{"formula": "In2Ti4B2C", "sg": "R-3m", "xc": "r2SCAN", "total spin moment per formula unit [μB]": 0.00}